1. SrGaAlSe₄ [P4/nbm, #125], neutral vacancy on the Ga sublattice (V(Ga)), Ga-rich growth conditions: r2SCAN+rVV10 ΔEf 4.58 eV
2. LaAuS2 [Pbcm], neutral S interstitial, 32-atom cell, from the pure elements: MACE-MPA-0 (machine-learned potential) ΔEf 1.24 eV
3. Ti₇Nb₃Ga₃Sb₃ [P-62m, #189], neutral antisite Ga on the Sb sublattice (Ga(Sb)), 32-atom supercell, referenced to the pure elements: r2SCAN+SOC (remark: doubtful: it includes the strain energy of another functional's geometry) ΔEf 0.09 eV
4. TaPt9Ga2 [P4/mmm], neutral Ga vacancy, 24-atom cell, from the pure elements: DFT-r2SCAN ΔEf 2.41 eV
5. Sr2Pd5P2 [P4/mmm], neutral Sr vacancy (12-fold site), 36-atom cell, from the pure elements: DFT-PBEsol ΔEf 3.31 eV
6. V2Te3 [R-3c], neutral V interstitial, 30-atom cell, Te-rich: DFT-PBEsol ΔEf 1.18 eV
7. GaBAsSb [Pmm2], neutral Ga-on-Sb antisite, 32-atom cell, from the pure elements: GAM (remark: doubtful: it includes the strain energy of another functional's geometry) ΔEf -0.41 eV
8. KAgF₄ [I4/mcm, #140], neutral vacancy on the Ag sublattice (V(Ag)), 24-atom supercell, referenced to the pure elements: DFT-HSE06 (remark: doubtful: it includes the strain energy of another functional's geometry) ΔEf 7.20 eV
9. alpha-MgSO₄, neutral vacancy on the S sublattice (V(S)), S-rich growth conditions: DFT-r2SCAN ΔEf 9.88 eV
10. MgScPt₄Si₂ [Amm2, #38], neutral vacancy on the Si sublattice (V(Si)) (9-fold site), 24-atom supercell, referenced to the pure elements: mBEEF (remark: doubtful: it includes the strain energy of another functional's geometry) ΔEf 2.36 eV
11. Zr₂PtGe₂ [P4/mbm, #127], neutral vacancy on the Zr sublattice (V(Zr)), 30-atom supercell, referenced to the pure elements: DFT-r2SCAN ΔEf 1.85 eV
12. Zn₂SSe [Pmc2₁, #26], neutral vacancy on the Zn sublattice (V(Zn)) (site 1 of 4), 32-atom supercell, referenced to the pure elements: DFT-PBEsol (remark: doubtful) ΔEf 3.28 eV
13. SrY₂Al₉ [R-3m, #166], neutral vacancy on the Sr sublattice (V(Sr)), 48-atom supercell, referenced to the pure elements: DFT-r2SCAN ΔEf 1.84 eV
14. Hf4NbCN4 [R3m], neutral Hf vacancy (site 2 of 4), 30-atom cell, from the pure elements: DFT-r2SCAN ΔEf 3.29 eV
15. La₂MnIr₃Si₄ [P-4m2, #115], neutral vacancy on the Ir sublattice (V(Ir)) (4-fold site), 30-atom supercell, referenced to the pure elements: DFT-PBEsol ΔEf 2.96 eV
16. Sn₃Si₁₃ [R3m, #160], neutral vacancy on the Sn sublattice (V(Sn)) (site 2 of 3), supercell size: 48 atoms, chemical potential limit: Si-rich: mBEEF (remark: doubtful: it includes the strain energy of another functional's geometry) ΔEf 3.98 eV
17. Nb₁₄MoRh [P4/mmm, #123], neutral vacancy on the Nb sublattice (V(Nb)) (site 1 of 5), 32-atom supercell, referenced to the pure elements: DFT-r2SCAN ΔEf 3.17 eV
18. Mg₃CdSe₄ [P-43m, #215], neutral vacancy on the Cd sublattice (V(Cd)), 32-atom supercell, referenced to the pure elements: r2SCAN+rVV10 (remark: doubtful: it includes the strain energy of another functional's geometry) ΔEf 4.36 eV
19. farringtonite-type Co₃(PO₄)₂, neutral vacancy on the P sublattice (V(P)), P-rich growth conditions: r2SCAN+U ΔEf 11.94 eV
20. Pb8SSe3Te4 [R-3m], neutral Pb vacancy (next to 3 Se and 3 Te), 32-atom cell, from the pure elements: DFT-HSE06 (remark: doubtful: it includes the strain energy of another functional's geometry) ΔEf 2.59 eV
21. ScIn₄GaN₆ [Cm, #8], neutral antisite Sc on the In sublattice (Sc(In)) (site 3 of 4), 36-atom supercell, referenced to the pure elements: DFT-HSE06 ΔEf -3.79 eV
22. Pb2UO2(PO4)2 [P-1], neutral U vacancy, U-rich: DFT-r2SCAN ΔEf 15.99 eV
23. Ca4In2N [I41/amd], neutral In vacancy, In-rich: DFT-r2SCAN ΔEf 2.21 eV
24. Ti₂Rh [Cmcm, #63], neutral vacancy on the Ti sublattice (V(Ti)) (next to 6 Rh and 8 Ti), supercell size: 36 atoms, chemical potential limit: Ti-rich: DFT-r2SCAN ΔEf 2.54 eV
25. C16 Al₂Cu, neutral vacancy on the Al sublattice (V(Al)), supercell size: 24 atoms, chemical potential limit: Al-rich: AM05 (remark: doubtful: it includes the strain energy of another functional's geometry) ΔEf 1.69 eV
26. Pd₂AuTe₆ [P-31m, #162], neutral H interstitial defect (Hᵢ), 27-atom supercell, referenced to the pure elements: DFT-r2SCAN (remark: doubtful: the cells may differ in a second way, such as a distortion that only some of them made, so their differences needn't come from the stated change) ΔEf 0.80 eV
27. Hf₅MnSb₂ [C2/c, #15], neutral antisite Mn on the Sb sublattice (Mn(Sb)), 32-atom supercell, referenced to the pure elements: DFT-r2SCAN (remark: doubtful) ΔEf 1.76 eV
28. Zr₆AuBi₂ [P31m, #157], neutral antisite Au on the Zr sublattice (Au(Zr)) (11-fold site), 27-atom supercell, referenced to the pure elements: PET-OMAD-S (machine-learned potential) ΔEf 1.13 eV
29. Ba2WO3F4 [Cc], neutral F vacancy, site 4a at 0.0 0.15 0.38, F-rich: DFT-r2SCAN ΔEf 4.96 eV
30. CuSO4 [Pnma], neutral Cu vacancy, 48-atom cell, from the pure elements: DFT-r2SCAN (remark: not the ground state) ΔEf 3.77 eV
31. In₂GaAl₃Sb₆ [P-4m2, #115], neutral antisite Sb on the In sublattice (Sb(In)), 24-atom supercell, referenced to the pure elements: DFT-PBEsol ΔEf 1.48 eV
32. Hf2PtSe3Te3, neutral Te vacancy (site 1 of 3) in a sheet, 27-atom cell, from the pure elements: DFT-PBEsol ΔEf 0.76 eV